DFT results

## Ba2LuNbO6 (space group Fm-3m)
LDA results
magnetic moment: 0.00 μ_B/atom

## Pu(SO4)(TeO3) (space group P2_1/c)
r2SCAN+rVV10 results
magnetic moment: 0.40 μ_B/atom

## Co3Ga4 (space group R-3m)
r2SCAN results
magnetic moment: 0.00 μ_B/atom

## YbAgGe (space group P-62m)
rVV10 results
magnetic moment: 0.00 μ_B/atom

## W2Fe3As (space group P63/mmc)
PBEsol results
magnetic moment: 0.56 μ_B/atom

## Li2Ba2US5 (space group C2/m)
r2SCAN results
magnetic moment: 0.00 μ_B/atom

## Cd3PuO6 (space group R-3)
r2SCAN results
magnetic moment: 0.20 μ_B/atom

## DyBr2Cl (space group C2/m)
r2SCAN+rVV10 results
remark: 4f moments left out
magnetic moment: 0.00 μ_B/atom

## Ni2Co3O8 (space group P-1)
r2SCAN+U results
magnetic moment: 0.00 μ_B/atom

## Hf2MnOs3 (space group R-3m)
r2SCAN results
magnetic moment: 0.38 μ_B/atom

## CeAg3Bi2 (space group P-3m1)
r2SCAN results
magnetic moment: 0.17 μ_B/atom

## Cu2MoCl6 (space group R3)
HSE06+D3(BJ) results
magnetic moment: 0.22 μ_B/atom

## Y6MgNi2 (space group Immm)
r2SCAN results
magnetic moment: 0.00 μ_B/atom

## Ba2Pb6La4V5S22 (space group P-1)
r2SCAN+rVV10 results
magnetic moment: 0.00 μ_B/atom

## Mn4SiC2As (space group P-6m2)
HSE06 results
remark: not the ground state
magnetic moment: 1.68 μ_B/atom

## TaB (space group Pnma)
r2SCAN results
magnetic moment: 0.00 μ_B/atom

## Fe4Pd5Pt2 (space group C2/m)
r2SCAN results
magnetic moment: 1.39 μ_B/atom

## LiNiMnRuO6 (space group R3)
r2SCAN+U results
magnetic moment: 0.40 μ_B/atom

## Mg2NiPt (space group Fm-3m)
r2SCAN results
magnetic moment: 0.00 μ_B/atom

## Nb2VPt (space group P42/mmc)
r2SCAN results
magnetic moment: 0.00 μ_B/atom

## V2FePt (space group P4/mmm)
r2SCAN results
magnetic moment: 0.00 μ_B/atom

## L12 VPt3
r2SCAN results
magnetic moment: 0.34 μ_B/atom
experimental value: saturation moment per atom = 0.0253 μB (Cu3Au type, atomically ordered)

## manganese thiogallate (MnGa2S4) (space group I-4)
r2SCAN results
magnetic moment: 0.00 μ_B/atom

## Mg5Rh2Pd (space group P4mm)
r2SCAN results
magnetic moment: 0.00 μ_B/atom

## La2MnCo3As4 (space group P-4m2)
r2SCAN results
magnetic moment: 0.18 μ_B/atom

## NdCr2Ge2N (space group P4/mmm)
r2SCAN results
remark: 4f moments left out
magnetic moment: 0.00 μ_B/atom

## ordered Rb0.5K1.5O3 (space group R-3c)
r2SCAN results
magnetic moment: 0.20 μ_B/atom

## WMo2O8 (space group P-3m1)
r2SCAN results
magnetic moment: 0.00 μ_B/atom

## walstromite (BaCa2Si3O9)
r2SCAN+rVV10 results
magnetic moment: 0.00 μ_B/atom

## CaScMn2Ge2 (space group P-3m1), spins up-up-down
BEEF-vdW results
magnetic moment: 0.38 μ_B/atom

## GdPdBi (space group F-43m)
B3LYP results
remark: in its own antiferromagnetic order
magnetic moment: 0.00 μ_B/atom

## Mn7Os2Ir2Ga (space group I-4m2)
SCAN results
magnetic moment: 0.23 μ_B/atom